| crystal | functional | ΔG_seg (bulk → GB) [eV] | E_seg,min [eV] | volume change per solute atom [Å^3] |
|---|---|---|---|---|
| Cu alloyed with In (T = 900 K) | r2SCAN | -0.521 | -0.925 | 9.81 |